{"compound": "V-Ni-Zn compound VNi6Zn3", "space_group": "P2_1/m", "method": "DFT-r2SCAN", "energy above hull [meV/atom]": 37, "cohesive energy [eV/atom]": 3.90, "states at Fermi level [per eV per atom]": 0.56, "unenhanced Sommerfeld coefficient [mJ/(mol K²)]": 13.3, "density [g/cm³]": 8.77}
{"compound": "Ba-Pd-Bi compound BaPdBi", "space_group": "P6_3/mmc", "method": "r2SCAN+rVV10", "energy above hull [meV/atom]": 6, "cohesive energy [eV/atom]": 3.91, "states at Fermi level [per eV per atom]": 0.88, "unenhanced Sommerfeld coefficient [mJ/(mol K²)]": 6.18, "density [g/cm³]": 8.03, "formation energy with spin-orbit coupling [eV/atom]": -0.829}